Calculated properties

Q: What does r2SCAN + SOC give for Ba2O6TeZn (No. 225)?
A: The 900 K thermoelectric power (TEP) without doping is -695 μV/K.

Q: What does r2SCAN+D3(BJ)-ATM give for C14H12Br4 (P-1)?
A: The average electron effective mass is 1.05 m0.

Task: estimate the r²SCAN result for yellow-phase cesium lead iodide.
Answer: crystal cohesive energy 2.66 eV/atom

Q: What does B3LYP give for alpha-KHF2 (I4/mcm)?
A: The calculated minimum vertical gap between the valence and conduction bands is 9.31 eV.

Task: estimate the r²SCAN result for Au2Sr3Zn4 (No. 12).
Answer: elastic constant C44 15.8 GPa, elastic constant C55 16.4 GPa, elastic constant C66 16.2 GPa, elastic constant C15 -8.1 GPa, elastic constant C25 -10.3 GPa and elastic constant C35 -8.2 GPa

Task: estimate the PBEsol+DMFT result for Co3Fe2Ga6Ru (No. 12) (remark: doubtful: the result may owe much to the strain of another method's geometry).
Answer: maximum dynamically screened moment of a d shell in the paramagnetic state 0.831 μ_B, maximum instantaneous local moment of a d shell 1.884 μ_B and QP mass enhancement 1.906

Task: estimate the r²SCAN result for Hf2PdPt3 (P4mm).
Answer: ΔH_f -1.05 eV/atom

Q: What does r2SCAN+U give for distorted infinite-layer CaFeO2?
A: The phonon free energy F_ph(50 K) is 55 meV/atom, the phonon free energy F_ph(100 K) is 54 meV/atom, the phonon free energy F_ph(200 K) is 44 meV/atom, the phonon free energy F_ph(298 K) is 26 meV/atom, the phonon free energy F_ph(600 K) is -68 meV/atom and the phonon free energy F_ph(1000 K) is -250 meV/atom.

Q: What does r2SCAN + SOC give for free holes in TlBF4 (thallium tetrafluoroborate) (No. 62)?
A: The (PF/τ)_max (300 K) is 11 ×10¹⁰ W/(m K² s), the (PF/τ)_max (600 K) is 21 ×10¹⁰ W/(m K² s) and the (PF/τ)_max (900 K) is 24 ×10¹⁰ W/(m K² s).

Q: What does r2SCAN+rVV10 give for the interface between Ti(0001) and MgWO4(010) (remark: this method failed its lab check)?
A: The separation work is 2.84 J/m2, the effective work of adhesion min(W_sep, 2γ_metal) is 2.84 J/m2 and the equilibrium wetting angle θ_eq is 80 deg.

Q: What does r2SCAN+rVV10 give for a-As29Se15Te56 (remark: a learned potential made the glass; this method failed its lab check; its conductivities tend to be low)?
A: The κ_AF(100 K) is 0.125 W/(m·K), the κ_AF(150 K) is 0.129 W/(m·K), the κ_AF(200 K) is 0.131 W/(m·K), the κ_AF(250 K) is 0.131 W/(m·K), the κ_AF(400 K) is 0.132 W/(m·K) and the κ_AF(500 K) is 0.132 W/(m·K).

Task: estimate the r²SCAN result for C3K2N4O5 (No. 14).
Answer: avg. Bader charge (K) 0.89 e, avg. Bader charge (C) 0.90 e, avg. Bader charge (O) -0.71 e and avg. Bader charge (N) -0.23 e